Simulation summary

| Compound | Space group | Method | Plasma frequency [eV] | Root mean square (RMS) electron velocity on the Fermi surface [×10⁵ m/s] | Bulk resistivity × electron mean free path [×10⁻¹⁶ Ω m²] | ω_p,min [eV] | ω_p,max [eV] | Best-axis ρλ [×10⁻¹⁶ Ω m²] |
|---|---|---|---|---|---|---|---|---|
| Sr₂Mg₃AlSn₄ | P4̄m2 | r2SCAN | 4.38 | 9.59 | 29.0 | 0.39 | 5.35 | 19.5 |
| Au₈AlGe₂ | Immm | r2SCAN | 5.03 | 7.91 | 16.3 | 4.18 | 5.82 | 12.3 |